Crystal & Symmetry & Method & Unit cell volume [Å³] & Number of atoms in the cell & Volume per atom [Å³] \\
\hline
sodium yttrium oxide NaYO$_{2}$ & C2/c & r²SCAN & 434.6 & 32 & 13.58 \\